DFT results

Within r2SCAN, Li2LaTcN4 (Pmn21) is found to have a 2p orbital population per N atom (occupied states) of 4.1 and a N 2p-band center vs. VBM (occupied states) of -2.16 eV.
Within HSE06+D3, the neutral point defect V_{S} in Mo1 S4 W1 (Pmma) is found to have a change in total cell magnetization due to one vacancy of 0.00 Bohr magnetons.
Within r2SCAN, Mg1 Ni5 Sn1 (P4/mmm) (using the MgPd5Sn cell parameters) is found to have a net magnetization of 0.2 Bohr magnetons per atom.
Within r2SCAN, Bi1 Li1 Mg2 Na2 O6 (C2/m) is found to have a r²SCAN energy gap without spin-orbit interaction of 2.70 eV.
Within r2SCAN, Ba1 O1 S1 Zn1 (Pca2_1) is found to have a stiffness matrix element C44 of 16.3 GPa, a stiffness matrix element C55 of 22.8 GPa and a stiffness matrix element C66 of 18.0 GPa.
Within Boltzmann equation in r2SCAN, Bi1 La1 O4 (C2/c) is found to have a fraction of the phonon thermal conductivity carried by interband tunneling at 300 K (r2SCAN BTE) of 7.09 %, a κ_L anisotropy (max/min) at 300 K from the r²SCAN phonon BTE of 1.47, a lattice thermal conductivity along the least conductive direction at 300 K (BTE, r2SCAN) of 3.72 W m⁻¹ K⁻¹, a mean phonon Γ/ω (r2SCAN, 300 K) of 2.4 % and a BTE-calculated mean phonon thermal conductivity κ_ph at 300 K using the r²SCAN functional of 4.38 W m⁻¹ K⁻¹.
Within r2SCAN, the neutral point defect V_{Fe} in Al4 Co3 Fe1 (P4/mmm) (μ_Fe at the Fe-rich limit) is found to have a formation energy before relaxation of 1.02 eV and a change in total magnetic moment of 2 Bohr magnetons.
Ag1 Bi1 Hg2 O12 Ti4 (Immm) was studied in r2SCAN+rVV10, where its theoretical E_g^dir equals 1.04 eV.